Compound & Symmetry & Functional & Result \\
\hline
VNb7 & P4/mmm & OFR2 & volume of the conventional unit cell (8 atoms) 137.1 Å³ \\
CsI & F-43m & PBE & volume of the conventional unit cell (8 atoms) 668.6 Å³ \\
Ag2AuAl & P4/nmm, No. 129 & r2SCAN & volume of the conventional unit cell (Z = 2) 133.6 Å³ \\
K2UTeO7 & P21/c, No. 14 & r2SCAN & volume of the conventional unit cell 693.0 Å³; number of formula units Z 4 \\
V3Co2Ru6Zn & P-3m1, No. 164 & r2SCAN & volume of the conventional unit cell (12 atoms) 157.4 Å³; volume per atom 13.12 Å³ \\
TlPuVO6 & C2, No. 5 & r2SCAN & volume of the conventional unit cell 328.9 Å³; number of formula units Z 2 \\
Cd3Te2Se & Cc, No. 9 & r2SCAN+rVV10 & volume of the conventional unit cell (Z = 4) 777.4 Å³ \\
MgZnO2 & P-6m2, No. 187 & PBEsol & volume of the conventional unit cell 44.77 Å³; number of formula units Z 1 \\
HfZn3AlGa2 & P1, No. 1 & PBEsol & volume of the conventional unit cell (Z = 2) 244.5 Å³ \\
LaMn2Sb2 & P-3m1, No. 164 & vdW-DF2 & volume of the conventional unit cell 141.5 Å³; number of atoms in the cell 5 \\
TiCoSi & P-62m, No. 189 & PBEsol & volume of the conventional unit cell (Z = 3) 113.6 Å³ \\
Ag2ZrSe3 & P31m, No. 157 & r2SCAN & volume of the conventional unit cell 289.8 Å³; number of atoms in the cell 12 \\
Zn2ScGa3O8 & R-3m & r2SCAN+D3(BJ) & volume of the conventional unit cell (hexagonal axes, Z = 3) 445.8 Å³; volume per atom 10.61 Å³ \\
IrCo2 & P-3m1, No. 164 & PBEsol & volume of the conventional unit cell (6 atoms) 71.54 Å³ \\
Zr2TaRu6In3 & Cmmm, No. 65 & r2SCAN & volume of the conventional unit cell (24 atoms) 397.6 Å³ \\
WPt2Cu & P4/mmm, No. 123 & PET-OMAD-S (machine-learned potential) & volume of the conventional unit cell (4 atoms) 56.71 Å³ \\
CaScS2 & R-3m & OFR2 & volume of the conventional unit cell (hexagonal axes) 233.6 Å³; number of atoms in the cell 12; volume per atom 19.47 Å³ \\
PtPdCo2Ni2 & Imm2, No. 44 & EAM (force field) & volume of the conventional unit cell (Z = 2) 146.7 Å³ \\
pyrite-type tin dioxide & Pa-3, No. 205 & r2SCAN+rVV10 & volume of the conventional unit cell 132.5 Å³; number of formula units Z 4 \\
LiCa2PO & P4/mmm, No. 123 & MACE-MPA-0 (machine-learned potential) & volume of the conventional unit cell (5 atoms) 88.05 Å³; volume per atom 17.61 Å³ \\
Sc3AlN4 & Cmmm, No. 65 & LDA & volume of the conventional unit cell 164.6 Å³; number of atoms in the cell 16 \\
Li2Mg2SbBi & P4mm, No. 99 & SCAN & volume of the conventional unit cell 148.4 Å³; number of formula units Z 1 \\
BaPdCuSi2 & I-4m2 & r2SCAN & volume of the conventional unit cell (10 atoms) 195.1 Å³; volume per atom 19.51 Å³ \\
Zn3S2Se & R3m, No. 160 & PBEsol & volume of the conventional unit cell (hexagonal axes, 18 atoms) 363.3 Å³ \\